First-principles data

Sn3SiGe4 in P3m1 by PET-OMat-S (machine-learned potential) => cell volume V (8 atoms) 224.3 Å³, volume per atom 28.03 Å³